Simulation summary

MnGa(110) (P4/mmm)/AlP(110) (F-43m) interface, lattice match 2 / r2SCAN+rVV10 with HSE06 band edges (remark: this method failed a lab check: a barrier's change between two metals on one substrate) / n-type SBH: 0.668 eV / p-type SBH: 1.60 eV
amorphous Nb0.7Pr0.3O1.6N0.4/GaN / r2SCAN with hybrid band edges (remark: a learned potential made the glass; this method failed a lab check: barrier for electrons; 4f levels left out) / conduction-edge offset (Nb0.7Pr0.3O1.6N0.4 minus GaN): 0.724 eV
Sn/GaP(001) metal-semiconductor junction / r2SCAN with HSE06 band edges (remark: this method failed a lab check: a barrier's change between two contacts on one III–V crystal; this method failed a lab check: a barrier's change between two nitrides or other such compounds on Si or Ge) / n-type SBH: 0.95 eV / p-type SBH: 1.28 eV
Pnma Ni2Si(100) on P63mc CdS(11-20) / r2SCAN+rVV10 with HSE06 band edges (remark: this method failed a lab check: a barrier's change between two metals on one substrate) / n-type SBH: 0.24 eV / p-type SBH: 1.95 eV
PtPb4 on AlGaN2(10-10) / r2SCAN with HSE06 band edges (remark: this method failed its lab check) / n-type SBH: 2.09 eV / p-type SBH: 2.09 eV
MnAl(001) (P4/mmm)/ZnAl2O4(110) (Fd-3m) interface, lattice match 2 / r2SCAN+rVV10 with HSE06 band edges (remark: this method failed a lab check: a barrier's change between two metals on one substrate) / n-type SBH: 1.89 eV / p-type SBH: 4.15 eV
Co2AlSi2(01-11) (P-3m1)/Na2S(111) (Fm-3m) interface, lattice match 2 / r2SCAN+rVV10 with HSE06 band edges (remark: this method failed a lab check: a barrier's change between two metals on one substrate) / n-type SBH: 1.52 eV / p-type SBH: 2.06 eV
NbIr3/ZnO(000-1) metal-semiconductor junction / r2SCAN with HSE06 band edges (remark: this method failed its lab check) / n-type SBH: 0.88 eV / p-type SBH: 1.61 eV